First-principles data

Within r2SCAN, the (100) surface of Ti9Se2 [Pbam] (ending in half a plane of Ti over half a plane of Ti, half a plane of Ti, half a plane of Ti and Se) is found to have a WF of 3.43 eV.
A (111)-oriented surface of CsCl-type LaZn [Pm-3m, cubic] (Zn-terminated, with La beneath) was studied in r2SCAN, where its WF equals 3.35 eV.
The (11-26) surface of Ni3C [R-3c] (no spin) was studied in r2SCAN, where its WF equals 4.84 eV.
Within r2SCAN, a (10-11)-oriented surface of Ti2CN [R-3m, rhombohedral] (terminated by a half-occupied layer of N, with Ti beneath) is found to have a WF of 4.09 eV.
Within r2SCAN, the (112) surface of SrCo2GeN [Cmcm] (ending in Co over Ge) is found to have a WF of 3.39 eV.
Within r2SCAN, a (0001)-oriented surface of Sc5Ge3 [P63/mcm, hexagonal] (terminated by a half-occupied layer of Sc, with Sc3Ge3 beneath) is found to have a WF of 2.63 eV.
A (061)-oriented surface of Fe5Pd [Cmmm, orthorhombic] was studied in r2SCAN, where its WF equals 4.09 eV.
A (210)-oriented surface of Mg3Ru2 [P4132, cubic] was studied in r2SCAN, where its WF equals 3.62 eV.
Within r2SCAN, a (114)-oriented surface of Nb2Mo [I4/mmm, tetragonal] is found to have a WF of 3.86 eV.
The (10-11) surface of Sc4SbS3 [P63/mmc] (ending in Sb (out of ScSb) over Sc, Sc, S, ScS, ScSb, S, Sc (out of ScSb) and Sc) was studied in r2SCAN, where its WF equals 3.46 eV.
Within r2SCAN, a (101)-oriented surface of Fe3Co4Ge [P4/mmm, tetragonal] (terminated by a half-occupied layer of Co, with 2 Fe beneath) is found to have a WF of 3.97 eV.
A (001)-oriented surface of CaPdSi [P21/c, monoclinic] (Si-terminated, with Ca beneath) was studied in r2SCAN, where its WF equals 3.67 eV.
Within r2SCAN, a (012)-oriented surface of ordered NiGe0.75Si0.25 [P21/m, monoclinic] (no spin) is found to have a WF of 4.74 eV.
A (10-10)-oriented film of Sc3RuPt2 (about 12 Å thick ({211} on the underlying cubic axes), with Ir for the outermost Pt) was studied in vdW-DF-C09, where its WF equals 3.28 eV.
Within r2SCAN, the (111) surface of Ni2As [Fm-3m] (9.3 Å film) is found to have a WF of 4.86 eV.
Within r2SCAN, a (110)-oriented surface of MnFe4SiB2 [I4/mcm, tetragonal] (B-terminated, with Fe4B2 beneath) is found to have a WF of 5.01 eV.
A (110)-oriented surface of Hf2Ru [P4/mmm, tetragonal] (9.1 Å film) was studied in vdW-DF-cx, where its WF equals 4.26 eV.
A (001)-oriented surface of Nb2RuB2 [P4/mnc, tetragonal] (terminated by a half-occupied layer of Nb, with Ru beneath) was studied in r2SCAN, where its WF equals 3.33 eV.
Within HISS, Ga substituting for W (Ga_W) in a sheet of WSeTe (25% Ga) (remark: doubtful) is found to have a WF of 5.55 eV.
A (110)-oriented surface of Ti2NbCN2 [I4mm, tetragonal] (10.7 Å film) was studied in rVV10, where its WF equals 3.43 eV.
Within SOGGA, a (110)-oriented film of Y2CuGa (about 7 Å thick, with Al for the outermost Ga) is found to have a WF of 3.71 eV.
Within r2SCAN, the (110) surface of Zr8O3N [C2/m] (ending in 2 Zr over 2 Zr and ON) is found to have a WF of 4.15 eV.
A (100)-oriented surface of Y3Ru4Ge13 [Pm-3n, cubic] (terminated by YGe3 (out of Y2Ge5), with 2 Ge beneath) was studied in r2SCAN, where its WF equals 4.12 eV.
The (118) surface of TiAl2 [I41/amd] was studied in r2SCAN, where its WF equals 4.34 eV.